Calculated properties

| Crystal | Symmetry | Case | Method | Remark | Result |
|---|---|---|---|---|---|
| Ca₂Sn | Pnma | at 300 K | DFT (r2SCAN) | - | lattice heat conductivity 1.5 W/m-K; lattice thermal conductivity κ_pure of isotopically pure material 1.5 W/m-K; κph with boundary scattering for 100 nm grains 1.1 W/m-K; thermal diffusivity α (lattice only) 1.2 mm²/s; CV 1.25 MJ/(m³ K); Cv-weighted anharmonic phonon linewidth as % of frequency 2.2 |
| Tm2OS2 | P21/c | at 300 K | DFT (r2SCAN) | - | lattice heat conductivity 3.8 W/m-K; lattice thermal conductivity κ_pure of isotopically pure material 3.8 W/m-K; κph with boundary scattering for 100 nm grains 2.5 W/m-K; thermal diffusivity α (lattice only) 1.9 mm²/s; CV 1.99 MJ/(m³ K); Cv-weighted anharmonic phonon linewidth as % of frequency 1.6 |
| Nd₃Au₃Bi₄ | I4̄3d | at 300 K | r2SCAN+rVV10 | - | lattice heat conductivity 1.4 W/m-K; lattice thermal conductivity κ_pure of isotopically pure material 1.5 W/m-K; κph with boundary scattering for 100 nm grains 0.94 W/m-K; thermal diffusivity α (lattice only) 0.93 mm²/s; CV 1.53 MJ/(m³ K); Cv-weighted anharmonic phonon linewidth as % of frequency 1.5 |
| TaS3 | P21/m | at 300 K | r2SCAN+rVV10 | - | lattice thermal conductivity along the a axis 3.1 W/m-K; lattice thermal conductivity along the b axis 13 W/m-K; lattice part of the thermal conductivity along c 2.9 W/m-K |
| Cs₂Ba₂US₆ | C2/m | at 600 K | r2SCAN+rVV10 | - | lattice heat conductivity 0.63 W/m-K; lattice thermal conductivity κ_pure of isotopically pure material 0.64 W/m-K; κph with boundary scattering for 100 nm grains 0.56 W/m-K; thermal diffusivity α (lattice only) 0.56 mm²/s; CV 1.14 MJ/(m³ K); Cv-weighted anharmonic phonon linewidth as % of frequency 6.4 |
| CdIn4Sb4Se | R3m | at 600 K | r2SCAN+rVV10 | - | lattice heat conductivity 2.8 W/m-K; lattice thermal conductivity κ_pure of isotopically pure material 2.8 W/m-K; κph with boundary scattering for 100 nm grains 1.6 W/m-K; thermal diffusivity α (lattice only) 2.2 mm²/s; CV 1.23 MJ/(m³ K); Cv-weighted anharmonic phonon linewidth as % of frequency 4.2 |
| CaFe2O4-type BaDy₂S₄ | - | at 300 K | r2SCAN+rVV10 | - | lattice thermal conductivity along the a axis 2.6 W/m-K; lattice thermal conductivity along the b axis 5.5 W/m-K; lattice part of the thermal conductivity along c 2.8 W/m-K |
| MgZnNI | Pnma | at 300 K | DFT (r2SCAN) | - | lattice heat conductivity 2.6 W/m-K; lattice thermal conductivity κ_pure of isotopically pure material 2.7 W/m-K; κph with boundary scattering for 100 nm grains 2.1 W/m-K; thermal diffusivity α (lattice only) 1.6 mm²/s; CV 1.68 MJ/(m³ K); Cv-weighted anharmonic phonon linewidth as % of frequency 2.7 |
| Bi₂Ge₂Te₅ | R3m | at 600 K | r2SCAN+rVV10 | - | lattice heat conductivity 0.72 W/m-K; lattice thermal conductivity κ_pure of isotopically pure material 0.72 W/m-K; κph with boundary scattering for 100 nm grains 0.65 W/m-K; thermal diffusivity α (lattice only) 0.55 mm²/s; CV 1.30 MJ/(m³ K); Cv-weighted anharmonic phonon linewidth as % of frequency 4.4 |
| Cu₂Cr₃HfS₈ | Pmna | at 300 K | DFT (r2SCAN) | metallic, and in good metals electrons carry most of the heat; the lattice part leaves out scattering by electrons, so may be too high | lattice thermal conductivity along the a axis 8.2 W/m-K; lattice thermal conductivity along the b axis 7.1 W/m-K; lattice part of the thermal conductivity along c 8.1 W/m-K |
| CaHfWO₆ | P3̄1c | at 600 K | DFT (r2SCAN) | - | lattice heat conductivity 2.3 W/m-K; lattice thermal conductivity κ_pure of isotopically pure material 2.3 W/m-K; κph with boundary scattering for 100 nm grains 2.0 W/m-K; thermal diffusivity α (lattice only) 0.82 mm²/s; CV 2.86 MJ/(m³ K); Cv-weighted anharmonic phonon linewidth as % of frequency 6.2 |
| CaLaCrTiO₆ | Pc | at 600 K | r2SCAN+U | - | lattice heat conductivity 2.8 W/m-K; lattice thermal conductivity κ_pure of isotopically pure material 2.8 W/m-K; κph with boundary scattering for 100 nm grains 2.3 W/m-K; thermal diffusivity α (lattice only) 0.84 mm²/s; CV 3.35 MJ/(m³ K); Cv-weighted anharmonic phonon linewidth as % of frequency 5.0 |
| CoSnTeO₆ | P3̄1c | at 600 K | r2SCAN+U | - | lattice thermal conductivity along the a axis 4.3 W/m-K; lattice thermal conductivity along the b axis 4.3 W/m-K; lattice part of the thermal conductivity along c 3.2 W/m-K |
| BaSb₂O₄ | C2/m | at 300 K | r2SCAN+rVV10 | - | lattice heat conductivity 3.0 W/m-K; lattice thermal conductivity κ_pure of isotopically pure material 3.0 W/m-K; κph with boundary scattering for 100 nm grains 2.4 W/m-K; thermal diffusivity α (lattice only) 1.8 mm²/s; CV 1.66 MJ/(m³ K); Cv-weighted anharmonic phonon linewidth as % of frequency 3.7 |
| K₂MnNb₆Cl₁₈ | R3̄ | at 300 K | r2SCAN+U | - | lattice thermal conductivity along the a axis 0.58 W/m-K; lattice thermal conductivity along the b axis 0.58 W/m-K; lattice part of the thermal conductivity along c 0.69 W/m-K |
| BiInSe₃ | R3m | at 300 K | r2SCAN+rVV10 | - | lattice thermal conductivity along the a axis 1.2 W/m-K; lattice thermal conductivity along the b axis 1.2 W/m-K; lattice part of the thermal conductivity along c 0.47 W/m-K |